Computed values

formula & space group & functional & result \\
\hline
monoclinic SbO$_2$ & #5 & r²SCAN & unit cell volume (36 atoms) 553.3 Å³ \\
monoclinic Ge$_2$TeS$_6$ & #4 & r2SCAN+rVV10 & cell volume (Z = 8) 1755 Å³ \\